Computed values

r²SCAN+rVV10 predicts that FrHgAmSe3 (Cmcm) has a cell volume (Z = 4) of 777.8 Å³ and a volume per atom of 32.41 Å³.
WC predicts that NaYS2 (sodium yttrium sulfide) (R-3m) has a cell volume (hexagonal axes) of 267.4 Å³ and a number of formula units Z of 3.
r²SCAN+rVV10 gives RbMnP (P4/nmm) a cell volume of 144.3 Å³, a number of formula units Z of 2 and a volume per atom of 24.05 Å³.
GFN1-xTB (tight binding) predicts that Ge5Sn (P2/m) has a cell volume of 305.8 Å³ and a number of formula units Z of 2.